Task: estimate the GGA-PBEsol result for ZrLa$_{2}$MgO$_{6}$ [R$\bar{3}$, no. 148] (+1.5% biaxial strain parallel to (0001)).
Answer: photon energy at which the absorption coefficient reaches 10 μm⁻¹ 4.594 eV, R at 589 nm 15.84 %, real refractive index (589 nm) 2.322, extinction coefficient κ (λ = 589 nm) 0.000, real refractive index (193 nm) 2.515 and extinction coefficient κ (λ = 193 nm) 1.064

Task: estimate the GW (G0W0@r2SCAN) result for MgP$_{4}$ [P2$_{1}$/c, no. 14].
Answer: photon energy at which the absorption coefficient reaches 10 μm⁻¹ 2.944 eV, R at 589 nm 28.57 %, real refractive index (589 nm) 3.294, extinction coefficient κ (λ = 589 nm) 0.076, real refractive index (193 nm) 2.665 and extinction coefficient κ (λ = 193 nm) 2.440